First-principles data

According to r2SCAN+rVV10, Sn2PuSb (P4/mmm) has a ρλ along the worst axis of 15.5 ×10⁻¹⁶ Ω m².
At the r2SCAN level, SrMg4Zn (Pmma) shows a ρλ along the worst axis of 30.2 ×10⁻¹⁶ Ω m².
According to r2SCAN, Ga9In2Ca3 (Immm) has a ρλ along the worst axis of 19.4 ×10⁻¹⁶ Ω m².
At the r2SCAN level, Rh2Ni3La (Cmmm) shows a ρλ along the worst axis of 11.2 ×10⁻¹⁶ Ω m².
At the r2SCAN+rVV10 level, IrAg2CsCl8 (P-1) shows a ρλ along the worst axis of 266 ×10⁻¹⁶ Ω m² and a spin polarization of the current of -99 %.
According to r2SCAN, PdNiY2C (P4/mmm) has a ρλ along the worst axis of 23.1 ×10⁻¹⁶ Ω m².
At the r2SCAN level, Pd5PtSn4 (Immm) shows a ρλ along the worst axis of 22.6 ×10⁻¹⁶ Ω m².
At the r2SCAN level, Zn4Y3Ca (P4/mmm) shows a ρλ along the worst axis of 18.8 ×10⁻¹⁶ Ω m².
At the r2SCAN level, La10Ge3Sb3 (P-62m) shows a ρλ along the worst axis of 42.0 ×10⁻¹⁶ Ω m² and a spin polarization of the current of 50 %.
According to r2SCAN, Cu3ZrY (Cmcm) has a ρλ along the worst axis of 33.4 ×10⁻¹⁶ Ω m² and a spin polarization of the current of 7 %.
According to r2SCAN, Ga2Zn5Au5 (P-1) has a ρλ along the worst axis of 17.3 ×10⁻¹⁶ Ω m².
At the r2SCAN level, Zn2Rh3Mn (Cmmm) shows a ρλ along the worst axis of 21.5 ×10⁻¹⁶ Ω m².
According to r2SCAN, Ga6NiY (P4/mmm) has a ρλ along the worst axis of 27.8 ×10⁻¹⁶ Ω m².
According to r2SCAN, Hf4SrS8 (R-3m) has a ρλ along the worst axis of 249 ×10⁻¹⁶ Ω m².
According to r2SCAN, TaRu2Pt (P4/mmm) has a ρλ along the worst axis of 10.4 ×10⁻¹⁶ Ω m².
At the r2SCAN level, SnRh2As (P2_1/c) shows a ρλ along the worst axis of 86.0 ×10⁻¹⁶ Ω m².
According to r2SCAN, PdZnInGa (I4mm) has a ρλ along the worst axis of 10.5 ×10⁻¹⁶ Ω m².
According to r2SCAN, La3MgCu2 (P4/mmm) has a ρλ along the worst axis of 24.4 ×10⁻¹⁶ Ω m².
According to r2SCAN, GaIrZr2 (P2_1/m) has a ρλ along the worst axis of 34.3 ×10⁻¹⁶ Ω m².
According to r2SCAN+rVV10, InSbS2 (R-3m) has a ρλ along the worst axis of 422 ×10⁻¹⁶ Ω m².
According to r2SCAN, NiCo2La2 (C2/m) has a ρλ along the worst axis of 41.9 ×10⁻¹⁶ Ω m².
According to r2SCAN, Ga5Co6Fe (Cmmm) has a ρλ along the worst axis of 105 ×10⁻¹⁶ Ω m².
At the r2SCAN level, Cr6V5Nb (Immm) shows a ρλ along the worst axis of 9.69 ×10⁻¹⁶ Ω m² and a spin polarization of the current of -19 %.
At the r2SCAN+rVV10 level, Yb2GeSe4 (P21/m) shows a ρλ along the worst axis of 440 ×10⁻¹⁶ Ω m² and a spin polarization of the current of 29 %.
At the r2SCAN+rVV10 level, Bi2In3Ag (Cmcm) shows a ρλ along the worst axis of 23.0 ×10⁻¹⁶ Ω m².
At the r2SCAN+rVV10 level, Ba2RuIrGe2 (P-4m2) shows a ρλ along the worst axis of 27.5 ×10⁻¹⁶ Ω m².
At the r2SCAN level, CaAgAl6 (P4/mmm) shows a ρλ along the worst axis of 33.1 ×10⁻¹⁶ Ω m².
According to r2SCAN, AlGaMg (P-6m2) has a ρλ along the worst axis of 8.96 ×10⁻¹⁶ Ω m².
At the r2SCAN level, Sn3Pt4ScLa2 (P-4m2) shows a ρλ along the worst axis of 33.6 ×10⁻¹⁶ Ω m².
At the r2SCAN level, Fe2NbB4 (Immm) shows a ρλ along the worst axis of 19.3 ×10⁻¹⁶ Ω m².
At the r2SCAN level, TiNb3Mo (Cm) shows a ρλ along the worst axis of 9.57 ×10⁻¹⁶ Ω m².
According to r2SCAN, RuRhBa2O6 (C2/m) has a ρλ along the worst axis of 212 ×10⁻¹⁶ Ω m² and a spin polarization of the current of 97 %.